Formula	Symmetry	Case	Theory	Remark	Result
Ga2TeSe4	I4/m, tetragonal	-	r2SCAN+rVV10	-	electron DOS effective mass 0.73 m_e; effective density of states at the conduction band edge at 300 K 1.6e+19 per cm³; E_CB2 − E_CB1 0.64 eV; hole effective mass mp* 1.0 m_e; density of states effective mass of holes 1.7 m_e; Nv at 300 K 5.6e+19 per cm³
Sn3ZnSe4	Amm2, orthorhombic	-	vdW-DF2	-	average volume per atom 31.4 Å³/atom
K3Mg2F7	I4/mmm, tetragonal	ion: Ni2+, site: Mg	NEVPT2	-	position of the ³T_2(³F) band of Ni²⁺ 0.98 eV; position of the ³A_2(³F) → ³T_1(³F) band of Ni²⁺ 1.68 eV; Ni²⁺ ³A_2 → ³T_1(P) transition energy 3.32 eV
amorphous Al85Si15 oxide	-	-	r2SCAN with HSE06's shift	a learned potential made the glass	theoretical optical gap E_opt from Tauc extrapolation 5.673 eV; optical constant n at 633 nm 1.659